First-principles data

With r2SCAN and r2SCAN+rVV10, we obtain for RbPrTe4 in P4/nbm a maximum polar-mode LO frequency ωLO of 172 1/cm.

With r2SCAN+U+rVV10 and HSE06, we obtain for MnRb2Br4 in I4/mmm, no. 139 a maximum polar-mode LO frequency ωLO of 216 1/cm.